Computed values

According to DFT (r2SCAN), AlCoFe<sub>6</sub> (space group #123) has a shear modulus of 90 GPa and a Young's modulus of 231 GPa.